DFT results

With DFT (r2SCAN), we obtain for NiPd3Au2Sn8 [Pm, No. 6] a volume of the conventional unit cell (Z = 1) of 300.1 Å³.

With MACE-MPA-0 (machine-learned potential), we obtain for Mg2Zn3O5 [R3m, No. 160] a cell volume V (hexagonal axes) of 370.0 Å³, a number of formula units Z of 3 and a volume per atom of 12.33 Å³.

Calculations on TaNb3C2As2 [P3m1, No. 156] with HSE12+SOC yield a unit cell volume of 112.3 Å³ and a number of formula units Z of 1.

Calculations on TiRu2IrAl2 [Cmmm, No. 65] with optB88-vdW yield a unit-cell volume of 169.4 Å³ and a number of formula units Z of 2.

Calculations on SrEuCd2Pb2 [P3m1] with DFT (r2SCAN) yield a cell volume V (Z = 1) of 178.9 Å³.

With DFT-PBE, we obtain for CoMnNiS4 [Imma, No. 74] a unit-cell volume of 425.9 Å³ and a number of atoms in the cell of 28.

Calculations on WMo3N4 [Fdd2] with DFT-PBE yield a unit-cell volume of 646.1 Å³ and a number of formula units Z of 8.

With EAM (force field), we obtain for TiTaCu6 [Pmm2, No. 25] (remark: doubtful: it relaxed to a cell whose proportions differ from the given one's by over 8%) a cell volume of 103.1 Å³, a number of atoms in the cell of 8 and a volume per atom of 12.88 Å³.

Calculations on TlPaSe3 [R-3, No. 148] with r2SCAN+rVV10 yield a volume of the unit cell (hexagonal axes, Z = 6) of 974.1 Å³.

With AM05, we obtain for ZnHfN2 [I41/amd] a volume of the unit cell (16 atoms) of 177.5 Å³ and a volume per atom of 11.10 Å³.

Calculations on zinc-blende HfC with PET-OMat-S (machine-learned potential) yield a unit cell volume of 127.6 Å³ and a number of formula units Z of 4.

Calculations on Y2ZrO3 [I4/mmm, No. 139] with hybrid DFT (HSE06) yield a unit cell volume (12 atoms) of 157.8 Å³.